When FePd6Cu (space group P4/mmm) is calculated with r²SCAN, the 400–700 nm absorption cross section per volume of a sphere in water in the small-particle limit is 14 μm²/μm³ and the 700–1350 nm absorption cross section per volume of a sphere in water in the small-particle limit is 3.2 μm²/μm³.

When a sodium dopant on a calcium site in calcium metaphosphate (space group Cc) (4a position (0, 0.05, 0), optimal growth conditions for forming this defect) is calculated with r²SCAN with HSE06 band edges (remark: further charges may be stable), the defect formation energy at the valence band maximum (q = 0) is 1.46 eV and the defect formation energy at the valence band maximum (q = -1) is 3.48 eV.

When Ba3Ag2Zn2 (space group Immm) is calculated with r²SCAN, the ħω_p is 3.25 eV, the rms electron group velocity at E_F is 4.03 ×10⁵ m/s, the figure of merit ρ_0λ is 21.1 ×10⁻¹⁶ Ω m², the lowest Drude plasma frequency is 2.80 eV, the maximum plasma energy ħω_p is 3.91 eV and the resistivity scaling figure of merit ρλ for the best axis is 15.8 ×10⁻¹⁶ Ω m².

When a scandium vacancy in ScPSe3S (space group P-1) is calculated with HSE06 (remark: further charges may be stable), the (2+/+) defect level above the top of the valence band is 0.07 eV, the (2+/+) defect level below the bottom of the conduction band is 1.94 eV, the (+/-) defect level above the top of the valence band is 0.80 eV, the (+/-) defect level below the bottom of the conduction band is 1.20 eV, the (-/3-) defect level above the top of the valence band is 1.76 eV and the (-/3-) defect level below the bottom of the conduction band is 0.25 eV.

We ran HSEsol on a Cs2SnCl2At2(100) slab (space group I4/mmm) (13.9 Å thick layer) and found that its surface ionization energy is 5.13 eV.

When PrCo2Al8 (space group Pbam) is calculated with r²SCAN, the Pr-5d N(E_F) per eV per Pr atom is 0.62, the Co-3d N(E_F) per eV per Co atom is 0.63 and the Al-3p N(E_F) per eV per Al atom is 0.19.

When MgZrRhAl (space group F-43m) is calculated with HSE06, the theoretical widest band gap in the vicinity of the Fermi level is 0.945 eV and the theoretical energy gap between occupied and unoccupied states is 0.945 eV.

We ran r²SCAN+U on CaV4O10 (space group Pmm2) and found that its crystal density is 3.45 g/cm³ and its ΔE vs. competing phases is 39 meV/atom.

When a hexagonal InGaO3(11-20)/monoclinic Al2O3(100) stack is calculated with r²SCAN+rVV10 with HSE06 band edges, the valence band offset ΔE_v (positive if lower in the substrate) is -0.264 eV and the conduction band offset ΔE_c (positive if lower in the substrate) is -3.60 eV.

When CaPdNiP2 (space group I-4m2) (+3.6% uniaxial strain along [001]) is calculated with PBEsol, the D(E) averaged from about 0.2 eV below to about 0.2 eV above E_F is 0.476 states/eV per atom, the energy relative to the unstrained structure is 9.975 meV/atom and the uniaxial normal stress (compression negative) is 5.616 GPa.

We ran r²SCAN on Ac3Os (space group R-3c) (wavelength: 633, thickness: 10) and found that its b* component in CIE L*a*b* color space is -1, its CIELAB chroma is 2, its solar absorptance α_s (flat surface) is 43 %, its daylight transmittance at a film thickness of 10 nm is 23 %, its width of the photon-energy interval showing hyperbolic behaviour is 0.00 eV and its reflectance difference between polarizations at 633 nm is 5 points.

When Hf4CTe5 (space group C2/m) is calculated with r²SCAN, the mean Bader atomic volume of hafnium is 14.4 Å3, the mean Bader atomic volume of carbon is 16.8 Å3 and the mean Bader atomic volume of tellurium is 35.0 Å3.

We ran r²SCAN with HSE06 band edges on an arsenic dopant on a sulfur site in indium(II) sulfide (space group Pnnm) (Δμ at the growth limit of lowest defect ΔH_f) and found that its formation energy for E_F in the middle of the band gap is 1.15 eV.

We ran r²SCAN on Y2Co5P2 (space group P4/mmm) (+3% equibiaxial strain in (001), other strain components zero) (remark: doubtful) and found that its net magnetization is 0.28 μB per atom.

When TiMnRhGe (space group F-43m) (fixed TiMnRhSn cell) is calculated with PBEsol+SOC, the net magnetization is 0.00 μB per atom.

We ran PET-OMat-S (machine-learned potential) on Lu3C (space group Immm) and found that its wavenumber of the lowest-lying optical phonon at the Brillouin zone centre (negative if imaginary) is 90.96 cm-1.

When lanthanum monosilicate (space group C2/c) (evaluated at temperature T = 300 K) is calculated with r²SCAN, the frequency below which phonons contribute 50% of κ_L is 48 cm-1 and the frequency below which phonons contribute 90% of κ_L is 215 cm-1.

We ran r²SCAN on a MnPdGe(101) slab (space group Pnma) and found that its surface energy is 1.13 J m-2.

We ran r²SCAN+rVV10 on Pb5Ga2Cl12 (space group C2/m) and found that its principal component of the electric field gradient at the gallium site is -2.67 ×10²¹ V/m², its η of the EFG at Ga is 0.33, its size of the Ga NMR quadrupolar coupling C_Q is 11.0 MHz and its Ga NQR frequency ν_NQR (highest line) is 5.61 MHz.

We ran r²SCAN+rVV10 on Mg2Sn2As3P (space group C2) and found that its crystal density is 4.21 g/cm³, its ΔE vs. competing phases is 2 meV/atom and its cohesion energy is 3.31 eV per atom.

We ran r²SCAN on YRh2P2 (space group P4/nmm) (+2% strain applied along the [001] axis) and found that its ⟨ε_⊥⟩ is -0.755 %.

When a NiHfF6(210) slab (space group Fm-3m) (terminated by F (out of NiHfF4) over a half layer of F, NiHfF3 (out of NiHfF4) and 2 F) is calculated with r²SCAN+U, the Ni magnetic moment (topmost sites, within atomic spheres) is 1.70 μB.

We ran r²SCAN+U on LaVO3 (space group P21/c) and found that its distance to the convex hull is 0.0 meV/atom and its crystal density is 6.50 g/cm³.

When Hg4SSe2Te (space group P-4m2) (on the lattice of Cd4SSe2Te) is calculated with PBEsol+U+SOC, the wavenumber of the lowest-lying optical phonon at the Brillouin zone centre (negative if imaginary) is 13.82 cm-1.